Zn₂OSe in I4̄2d, tetragonal was studied in DFT-r2SCAN, where its molar heat capacity at constant volume at 50 K equals 24.0 J/(mol K), its molar heat capacity at constant volume at 100 K equals 51.6 J/(mol K), its molar heat capacity at constant volume at 200 K equals 78.4 J/(mol K), its molar heat capacity at constant volume at 298 K equals 88.4 J/(mol K), its molar heat capacity at constant volume at 600 K equals 96.8 J/(mol K) and its molar heat capacity at constant volume at 1000 K equals 98.8 J/(mol K).